compound, space group, method, result
Cd4P2I3, Pbca, DFT-PBEsol, cell volume V 2036 Å³; number of atoms in the cell 72
cubic FeZn6, Fm-3m, DFT-r2SCAN, conventional cell volume (28 atoms) 406.0 Å³
rhombohedral SrCdF4, R-3m, DFT (LDA), cell volume V (hexagonal axes) 249.9 Å³; number of atoms in the cell 18
tetragonal Ba2Pd4AuIn3, P-4m2, DFT-r2SCAN, unit-cell volume (10 atoms) 242.7 Å³; volume per atom 24.27 Å³
orthorhombic CaMg2Se3, Immm, DFT-r2SCAN, unit cell volume 268.8 Å³; number of atoms in the cell 12
orthorhombic HfZrW2Mo2, Imm2, DFT-r2SCAN, cell volume 218.9 Å³; number of formula units Z 2
orthorhombic Mg2NiSe4, Imma, DFT-r2SCAN, unit-cell volume 616.8 Å³; number of atoms in the cell 28; volume per atom 22.03 Å³
rhombohedral Bi2TeS2, R-3m, r2SCAN+rVV10, "conventional cell volume (hexagonal axes, 15 atoms) 433.9 Å³; volume per atom 28.93 Å³"
tetragonal RbAuF2, I4/mcm, DFT-r2SCAN, cell volume (16 atoms) 322.4 Å³; volume per atom 20.15 Å³
Li5Al10Nb3V2N20, P21, DFT-r2SCAN, cell volume V 884.8 Å³; number of atoms in the cell 80
triclinic Ca6Co3RhO12, P-1, r2SCAN+U, unit-cell volume 255.0 Å³; number of formula units Z 1
cubic BaSrHfSnO6, F-43m, DFT-PBEsol, cell volume V 553.9 Å³; number of atoms in the cell 40; volume per atom 13.85 Å³